Computed values

compound	space group	theory	result
La2SbSe	C2/m, No. 12	HSE	unit-cell volume (8 atoms) 251.3 Å³
RbNa2Au3P2	R-3m, No. 166	r²SCAN	unit-cell volume (hexagonal axes, 24 atoms) 573.4 Å³
HfBrCl	R-3m, No. 166	HSE06+D3	unit-cell volume (hexagonal axes) 386.8 Å³; number of formula units Z 6
CdZnGe2N4	I-4, No. 82	r²SCAN	unit-cell volume 195.8 Å³; number of formula units Z 2
ThCr2Si2-type BaRh2As2	I4/mmm	PW91	unit-cell volume (10 atoms) 218.5 Å³; volume per atom 21.85 Å³
WVSb2	P-6m2	rSCAN	unit-cell volume (Z = 1) 77.54 Å³
La4CuP4O	R-3m, No. 166	r2SCAN+rVV10	unit-cell volume (hexagonal axes) 1406 Å³; number of formula units Z 6
Hf2Ir2BiSb	P-4m2, No. 115	r²SCAN	unit-cell volume 128.5 Å³; number of formula units Z 1
CaSb	P6_3/mmc, No. 194	r²SCAN	unit-cell volume 130.5 Å³; number of formula units Z 2
Tl2Cu2HfSe4	C2/m, No. 12	r2SCAN+rVV10	unit-cell volume 408.8 Å³; number of atoms in the cell 18
ScTiNiIr	F-43m	r²SCAN	unit-cell volume 243.0 Å³; number of formula units Z 4
V3W2	I4/mmm, No. 139	r²SCAN	unit-cell volume (10 atoms) 142.1 Å³